Calculated properties

Within r2SCAN and HSE06, Ca2Cu(PO4)2 [P-1] is found to have a clamped-ion dielectric permittivity ε(∞) of 2.69, a vibrational part of the static dielectric constant of 3.97, an optical index n of 1.64, a double refraction of 0.085, a sub-bandgap reflectance of 0.059 and an electronic polarizability volume of 14.5 Å³ per formula unit.

Ba2SeO5 [I4mm] was studied in r2SCAN, where its clamped-ion dielectric permittivity ε(∞) equals 3.18, its vibrational part of the static dielectric constant equals 7.23, its optical index n equals 1.78, its double refraction equals 0.056, its sub-bandgap reflectance equals 0.079 and its electronic polarizability volume equals 13.8 Å³ per formula unit.

Within HSE06, beryllium diphosphide (BeP$_{2}$) [P4$_{1}$2$_{1}$2, No. 92] is found to have a clamped-ion dielectric permittivity ε(∞) of 7.98, an optical index n of 2.83, a double refraction of 0.111, a sub-bandgap reflectance of 0.228 and an electronic polarizability volume of 8.22 Å³ per formula unit.

Within r2SCAN and r2SCAN+rVV10, Cd4 Hg1 Se5 [R3m, No. 160] is found to have a clamped-ion dielectric permittivity ε(∞) of 7.75, a vibrational part of the static dielectric constant of 4.63, an optical index n of 2.78, a double refraction of 0.087, a sub-bandgap reflectance of 0.222 and an electronic polarizability volume of 47.1 Å³ per formula unit.

monoclinic aluminum orthoniobate was studied in r2SCANh, where its clamped-ion dielectric permittivity ε(∞) equals 3.75, its min ω$_{opt}$(Γ) equals 126 cm⁻¹ and its highest zone-centre phonon wavenumber with the longitudinal-optical (LO) correction equals 1060 cm⁻¹.

Within r2SCAN and r2SCAN+rVV10, K2PtBr4 [P4/mmm] is found to have a clamped-ion dielectric permittivity ε(∞) of 3.02, a vibrational part of the static dielectric constant of 2.00, an optical index n of 1.74, a double refraction of 0.184, a sub-bandgap reflectance of 0.073 and an electronic polarizability volume of 21.9 Å³ per formula unit.

Cu2ZnIn2S5 [Cm] was studied in r2SCAN, where its clamped-ion dielectric permittivity ε(∞) equals 8.13, its vibrational part of the static dielectric constant equals 3.09, its optical index n equals 2.85, its double refraction equals 0.057, its sub-bandgap reflectance equals 0.231 and its electronic polarizability volume equals 35.1 Å³ per formula unit.

B2 Se7 Tl2 [C2/c, No. 15] was studied in HSE06, where its clamped-ion dielectric permittivity ε(∞) equals 6.81, its optical index n equals 2.61, its double refraction equals 0.439, its sub-bandgap reflectance equals 0.199 and its electronic polarizability volume equals 44.2 Å³ per formula unit.

Within r2SCAN+U and HSE06, Ca1 La1 Mo2 O8 [I-4, No. 82] is found to have a clamped-ion dielectric permittivity ε(∞) of 4.20, a vibrational part of the static dielectric constant of 10.9, an optical index n of 2.05, a double refraction of 0.022, a sub-bandgap reflectance of 0.118 and an electronic polarizability volume of 20.2 Å³ per formula unit.

Within HSE06, Sr3CrSbO7 [I4mm] is found to have a clamped-ion dielectric permittivity ε(∞) of 3.83, an optical index n of 1.96, a double refraction of 0.000, a sub-bandgap reflectance of 0.105 and an electronic polarizability volume of 18.7 Å³ per formula unit.

Within HSE06, Ca3RuO6 [P21/c] is found to have a clamped-ion dielectric permittivity ε(∞) of 5.77, an optical index n of 2.40, a double refraction of 0.230, a sub-bandgap reflectance of 0.170 and an electronic polarizability volume of 18.5 Å³ per formula unit.

In the lab, VO2 (P21/c) shows an electronic permittivity of 9.7 and a refractive index of 2.76 (at 3400 nm). Within HSE06, vanadium(IV) oxide (VO$_{2}$) [I4/m, No. 87] is found to have a clamped-ion dielectric permittivity ε(∞) of 5.25, an optical index n of 2.29, a double refraction of 0.091, a sub-bandgap reflectance of 0.154 and an electronic polarizability volume of 5.05 Å³ per formula unit.

Within r2SCAN, Ag1 P1 Sr1 [P6$_{3}$/mmc, No. 194] is found to have a clamped-ion dielectric permittivity ε(∞) of 11.0, a vibrational part of the static dielectric constant of 10.4, an optical index n of 3.32, a double refraction of 0.716, a sub-bandgap reflectance of 0.288 and an electronic polarizability volume of 12.8 Å³ per formula unit.

P2 S7 Zn2 [C2, No. 5] was studied in HSE06, where its clamped-ion dielectric permittivity ε(∞) equals 5.02, its optical index n equals 2.24, its double refraction equals 0.123, its sub-bandgap reflectance equals 0.147 and its electronic polarizability volume equals 32.6 Å³ per formula unit.

cotunnite-type strontium dihydride [Pnma, No. 62] was studied in r2SCAN, where its clamped-ion dielectric permittivity ε(∞) equals 3.78, its vibrational part of the static dielectric constant equals 6.20, its optical index n equals 1.94, its double refraction equals 0.038, its sub-bandgap reflectance equals 0.103 and its electronic polarizability volume equals 5.11 Å³ per formula unit.

Mg2 Se1 Te1 [R3m, No. 160] was studied in r2SCAN and r2SCAN+rVV10, where its clamped-ion dielectric permittivity ε(∞) equals 4.67, its vibrational part of the static dielectric constant equals 2.41, its optical index n equals 2.16, its double refraction equals 0.005, its sub-bandgap reflectance equals 0.135 and its electronic polarizability volume equals 15.5 Å³ per formula unit.

sodium tetrabromogallate (NaGaBr$_{4}$) [Pnma, No. 62] was studied in r2SCAN and r2SCAN+rVV10, where its clamped-ion dielectric permittivity ε(∞) equals 2.99, its vibrational part of the static dielectric constant equals 3.71, its optical index n equals 1.73, its double refraction equals 0.019, its sub-bandgap reflectance equals 0.071 and its electronic polarizability volume equals 17.6 Å³ per formula unit.

O1 S2 Y2 [P2$_{1}$/c, No. 14] was studied in HSE06, where its clamped-ion dielectric permittivity ε(∞) equals 5.45, its optical index n equals 2.33, its double refraction equals 0.075, its sub-bandgap reflectance equals 0.160 and its electronic polarizability volume equals 13.8 Å³ per formula unit.

Within HSE06, Co1 Cr1 O3 [R-3, No. 148] is found to have a clamped-ion dielectric permittivity ε(∞) of 6.20, an optical index n of 2.49, a double refraction of 0.051, a sub-bandgap reflectance of 0.182 and an electronic polarizability volume of 6.90 Å³ per formula unit.

As1 O6 Sr3 [Cmc2$_{1}$, No. 36] was studied in HSE06, where its clamped-ion dielectric permittivity ε(∞) equals 4.79, its optical index n equals 2.19, its double refraction equals 1.305, its sub-bandgap reflectance equals 0.139 and its electronic polarizability volume equals 22.2 Å³ per formula unit.

Within r2SCANh, Ga1 P1 S1 Zn1 [R3m, No. 160] is found to have a clamped-ion dielectric permittivity ε(∞) of 6.93, a min ω$_{opt}$(Γ) of 62 cm⁻¹ and a highest zone-centre phonon wavenumber with the longitudinal-optical (LO) correction of 409 cm⁻¹.

Be2 F8 K2 Sr1 [R-3m, No. 166] was studied in HSE06, where its clamped-ion dielectric permittivity ε(∞) equals 1.98, its optical index n equals 1.41, its double refraction equals 0.006, its sub-bandgap reflectance equals 0.029 and its electronic polarizability volume equals 10.0 Å³ per formula unit.

Within HSE06, O1 P1 Y1 Zn1 [R-3m, No. 166] is found to have a clamped-ion dielectric permittivity ε(∞) of 7.16, an optical index n of 2.68, a double refraction of 0.144, a sub-bandgap reflectance of 0.208 and an electronic polarizability volume of 10.5 Å³ per formula unit.

Experiment gives ZnSiN2 (Pna21) a refractive index of 2.179 (film, at 676.4 nm, in the basal plane, TE min guided mode, assumed to be n_x). Within HSE06, zinc silicon nitride (ZnSiN$_{2}$) [I-42d, No. 122] is found to have a clamped-ion dielectric permittivity ε(∞) of 4.65, an optical index n of 2.16, a double refraction of 0.027, a sub-bandgap reflectance of 0.134 and an electronic polarizability volume of 5.36 Å³ per formula unit.